DFT results

crystal	symmetry	theory	result
Cd4HgS2Se3	R3m	PET-OMAD-S (machine-learned potential)	cell volume (hexagonal axes) 805.8 Å³; number of formula units Z 3
NiMnI2	R3m	r2SCAN+rVV10	cell volume (hexagonal axes, 12 atoms) 333.1 Å³; volume per atom 27.76 Å³
GaAl2	R-3m	DFT-r2SCAN	cell volume (hexagonal axes) 298.6 Å³; number of formula units Z 6
Ba$_2$TiSTe$_2$Se	Immm, No. 71	MS-PBEl	cell volume 438.6 Å³; number of atoms in the cell 14
tetragonal titanium beryllide	-	OFR2	cell volume (26 atoms) 223.1 Å³; volume per atom 8.580 Å³
cubic barium stannate	Pm$\bar{3}$m, No. 221	DFT-PBEsol	cell volume (5 atoms) 70.70 Å³
chalcopyrite copper gallium telluride	-	revPBE	cell volume (16 atoms) 464.5 Å³
WFe$_3$Si$_2$	P4/mmm, No. 123	MS-B86bl	cell volume (Z = 1) 66.61 Å³